DFT results

[PET-MAD-S 1.6 (machine-learned potential)] L12 ZrIr3 (space group Pm-3m, #221): volume of the unit cell (4 atoms) = 62.00 Å³
[DFT (PBE)] cubic Ca2Sn (space group Fm-3m): unit cell volume = 433.8 Å³, number of atoms in the cell = 12, volume per atom = 36.15 Å³
[DFT (PBEsol)] Pb2Zn3Se4Te (space group R3m): cell volume (hexagonal axes) = 845.1 Å³, number of atoms in the cell = 30
[DFT (r2SCAN)] ScNi2SiC (space group Cmcm, #63): unit cell volume (20 atoms) = 243.0 Å³
[DFT (r2SCAN)] Sc8V7WO32 (space group P1, #1): unit-cell volume (Z = 1) = 502.6 Å³, volume per atom = 10.47 Å³
[DFT (r2SCAN)] La2Pt2Ga3Ge3 (space group C2, #5): volume of the conventional unit cell = 401.7 Å³, number of formula units Z = 2
[DFT (r2SCAN)] PuCoSbH (space group P3m1, #156): volume of the conventional unit cell = 69.28 Å³, number of formula units Z = 1
[DFT (PBEsol)] Fe3Pd5 (space group P4/mmm): volume of the conventional unit cell = 108.4 Å³, number of atoms in the cell = 8
[DFT (r2SCAN)] Hf24MnGe15 (space group Imm2, #44): unit cell volume (80 atoms) = 1502 Å³
[DFT-LDA] Al2Ga2PSb3 (space group Amm2, #38): unit cell volume = 414.4 Å³, number of formula units Z = 2, volume per atom = 25.90 Å³
[hybrid DFT (HSE06)] CaPdCl4 (space group I4/mcm, #140): conventional cell volume = 568.0 Å³, number of formula units Z = 4
[hybrid DFT (HSE06)] Cu5FeSc6O13 (space group P-6m2, #187): unit cell volume = 313.0 Å³, number of atoms in the cell = 25